Computed values

## Cs4Cd2PbSn [Amm2], 119Sn Mössbauer parameters
r2SCAN results
isomer shift against CaSnO3 or SnO2 (Sn): 2.09 mm/s
quadrupole splitting (Sn): 0.45 mm/s
field gradient Vzz (Sn): -4.96 ×10²¹ V/m²
field gradient's asymmetry (Sn): 0.82

## CsMgI3 [P63/mmc]
r²SCAN+rVV10 results
mean Bader charge (Cs): 0.85 e
mean Bader charge (Mg): 1.68 e
mean Bader charge (I): -0.84 e

## Cs2HgZnF6 [Fm-3m]
HSE06 results
computed band gap: 3.8 eV

## InTe5 [Cm]
r²SCAN+rVV10 results
resistivity times mean free path along worst axis: 20.7 ×10⁻¹⁶ Ω m²

## Ag4Au5 [I4/mmm]
r2SCAN results
elastic constant (C11): 173 GPa
elastic constant (C12): 97.8 GPa
elastic constant (C13): 121 GPa
elastic constant (C33): 150 GPa
elastic constant (C44): 36.5 GPa
elastic constant (C66): 15.3 GPa

## Zr2AsTe2 [R-3m]
r²SCAN+D4 results
shear modulus: 26 GPa
Young's modulus: 63 GPa

## LiNdBe2F8 [P21]
r2SCAN results
remark: 4f moments left out
magnetic moment: 0.0 μB per atom

## Ba6PtAs2 [C2/m]
r²SCAN+rVV10 results
electrons per atom (filled shells, As 4p): 5.0
band centre from the Fermi level (filled shells, As 4p): -1.84 eV

## Hg3S2F2 [I213]
r2SCAN results
mean phonon frequency (Hg): 71 cm-1
mean phonon frequency (S): 277 cm-1
mean phonon frequency (F): 138 cm-1

## L12 Ni3Pd
EAM (force field) results
shear modulus (Hill average): 62.56 GPa
Young's modulus (Hill average): 165.7 GPa
elastic constant C11: 203.9 GPa
elastic constant C12: 133.5 GPa
elastic constant C44: 91.90 GPa
Poisson's ratio (Hill average): 0.324

## Ti2VSiP5 [C2/m]
r²SCAN+rVV10 results
density: 4.07 g/cm³
cohesive energy: 4.73 eV/atom
states at Fermi level: 0.384 per eV per atom

## Rh4In3Sn [I4/mmm]
r2SCAN results
unscreened plasma energy of free electrons: 5.59 eV
least unscreened plasma energy over polarisations: 4.76 eV
lowest plasmon: 15.98 eV
sunlight absorbed by an opaque piece: 45 %
daylight through a 10 nm film: 30 %
width of hyperbolic range: 0.00 eV